First-principles data

Calculations on the (100) face of orthorhombic Al₃P₂As [Imm2] (3.9 Å slab) with revPBE+D3(BJ) yield a CBM depth below vacuum of 3.44 eV.
Calculations on trigonal Sc₂PCl₂ [P3̄m1] with DFT-r2SCAN yield a ρ(300 K) of 27.1 micro-ohm cm.